Simulation summary

formula; functional; remark; Φ_m,eff [eV]
a-Al2O3 with a crystalline AlRu overlayer; DFT (r2SCAN); "a learned potential made the glass; this method failed its lab check"; 4.426